LaMoSbO6 (P-421m) was studied in r²SCAN, where its magnetic moment equals 0.00 Bohr magnetons per atom.
orthorhombic LaU2Te6 (Immm) was studied in PBE, where its magnetic moment equals 0.00 Bohr magnetons per atom.
orthorhombic CoBeB (Pnma) was studied in PBE, where its magnetic moment equals 0.00 Bohr magnetons per atom.
Within r²SCAN, orthorhombic NaAgO (Cmme) is found to have a magnetic moment of 0.00 Bohr magnetons per atom.
hexagonal YGa2 (P6/mmm) was studied in r2SCAN+rVV10, where its magnetic moment equals 0.00 Bohr magnetons per atom.
Within PBE0, Hf5Ti3Ge4O24 (C2) is found to have a magnetic moment of 0.00 Bohr magnetons per atom.
rhombohedral Rb3I2 (R-3m) was studied in optB86b-vdW, where its magnetic moment equals 0.00 Bohr magnetons per atom.
Within r²SCAN, cubic Rb2RhInH6 (Fm-3m) is found to have a magnetic moment of 0.00 Bohr magnetons per atom.
Within PBEsol, rhombohedral HfTaGaC (R3m) is found to have a magnetic moment of 0.00 Bohr magnetons per atom.
Within r²SCAN, tetragonal CuBr (P4/nmm) is found to have a magnetic moment of 0.00 Bohr magnetons per atom.
hexagonal NaNbO2 (P6_3/mmc) was studied in HSE06, where its magnetic moment equals 0.00 Bohr magnetons per atom.
Within r2SCAN+rVV10, monoclinic TlCrSn2Se6 (C2/m) (remark: the magnetic order is undecided) is found to have a magnetic moment of 0.00 Bohr magnetons per atom.